| formula | space group | method | computed band gap [eV] |
|---|---|---|---|
| Sc5Ni6Al | Immm | DFT (r2SCAN) | 0.0 |
| L21 Ru<sub>2</sub>FeSi | - | DFT (r2SCAN) | 0.0 |